| Compound | Symmetry | Method | Remark | Result |
|---|---|---|---|---|
| SrAu6Si | R-3m, #166 | MACE-MPA-0 (machine-learned potential) | - | cell volume V (hexagonal axes, Z = 3) 538.6 Å³; volume per atom 22.44 Å³ |
| Al5Sc3 | Cmmm, #65 | DFT-r2SCAN | - | unit cell volume 294.5 Å³; number of formula units Z 2 |
| Nd3Ru2B2N3 | I4/mmm | DFT-r2SCAN | - | unit cell volume (20 atoms) 284.4 Å³ |
| Li3Mn(IO3)6 | P-1 | DFT-r2SCAN | - | cell volume V (Z = 1) 401.8 Å³ |
| SrAgAlGe2 | I-4m2, #119 | DFT-r2SCAN | - | volume of the conventional unit cell (10 atoms) 213.8 Å³ |
| Fe3Pt | P4/mmm, #123 | DFT-r2SCAN | - | cell volume (4 atoms) 52.24 Å³ |
| beta-quartz GeO2 | P6222, #180 | MACE-MPA-0 (machine-learned potential) | - | unit cell volume 150.9 Å³; number of atoms in the cell 9; volume per atom 16.77 Å³ |
| LaZrSbO6 | P312 | vdW-DF-C09 | - | volume of the unit cell (9 atoms) 131.8 Å³; volume per atom 14.64 Å³ |
| CoNi2Al3 | P2/m, #10 | EAM (force field) | - | cell volume (Z = 2) 137.9 Å³ |
| GdCr2Si2 | I4/mmm, #139 | DFT-r2SCAN | doubtful | unit cell volume (Z = 2) 176.0 Å³ |
| PdNi4 | I4/mmm | DFT-r2SCAN | - | volume of the conventional unit cell (Z = 2) 115.0 Å³; volume per atom 11.50 Å³ |
| Zn2TeSe | P-4m2 | Stillinger-Weber (force field) | - | unit-cell volume 102.6 Å³; number of atoms in the cell 4; volume per atom 25.64 Å³ |
| CaGe4O9 | C2, #5 | DFT-r2SCAN | - | volume of the unit cell 340.8 Å³; number of atoms in the cell 28 |
| Y3PSb2 | C2/m, #12 | DFT-r2SCAN | - | cell volume (Z = 2) 328.7 Å³ |
| Th3SeS2 | P-3m1, #164 | DFT (LDA) | - | volume of the unit cell (Z = 1) 138.8 Å³ |
| Cr2TaNbO8 | Imm2, #44 | PET-OMat-S (machine-learned potential) | - | unit cell volume (24 atoms) 272.9 Å³ |
| Ba2MoN2 | C2/m | DFT-r2SCAN | - | volume of the conventional unit cell 447.4 Å³; number of atoms in the cell 20 |
| LaPd2Ga | P63/mmc, #194 | DFT-r2SCAN | - | cell volume (8 atoms) 164.8 Å³ |
| LaCuO2 | P63/mmc, #194 | PET-MAD-S 1.6+D3(BJ) (machine-learned potential) | - | cell volume 142.0 Å³; number of formula units Z 2; volume per atom 17.75 Å³ |
| GaAl3Sb4 | I-42m, #121 | DFT (LDA) | - | unit cell volume 913.9 Å³; number of formula units Z 4; volume per atom 28.56 Å³ |
| Zr3Ir4Zn | Im-3m, #229 | DFT-r2SCAN | - | unit cell volume (16 atoms) 269.0 Å³ |
| Ni2PCl | P-4m2 | DFT-PBE | - | unit cell volume 63.68 Å³; number of atoms in the cell 4; volume per atom 15.92 Å³ |
| Hg2PdBr8 | C2/m, #12 | r2SCAN+rVV10 | - | unit-cell volume 660.4 Å³; number of atoms in the cell 22 |
| In6GaAlP8 | R3m | DFT-PBEsol | - | conventional cell volume (hexagonal axes) 1156 Å³; number of atoms in the cell 48 |
| Pt6NiPdSi8 | Cm | DFT-PBEsol | - | cell volume (32 atoms) 463.6 Å³; volume per atom 14.49 Å³ |
| NaPoSeS | F222 | PET-MAD-S 1.6 (machine-learned potential) | - | unit-cell volume 816.3 Å³; number of formula units Z 8 |
| WCu6Ni | P4/mmm | DFT-PBEsol | - | unit cell volume (8 atoms) 95.03 Å³ |
| LuZr2Ti3CuTe2 | Amm2, #38 | r2SCAN+rVV10 | - | conventional cell volume (18 atoms) 355.5 Å³ |
| AgBiPo2 | Pnma, #62 | r2SCAN+rVV10 | - | conventional cell volume (16 atoms) 499.2 Å³ |
| In3Ga2P2Sb3 | R3m, #160 | r2SCAN+D4 | - | volume of the conventional unit cell (hexagonal axes) 857.4 Å³; number of formula units Z 3 |
| Sc4PtNi2Ga | R-3m | PET-OMat-S (machine-learned potential) | - | unit cell volume (hexagonal axes) 413.5 Å³; number of formula units Z 3 |
| Al2CS | R3m | PET-MAD-S 1.6 (machine-learned potential) | - | unit cell volume (hexagonal axes, Z = 3) 184.1 Å³ |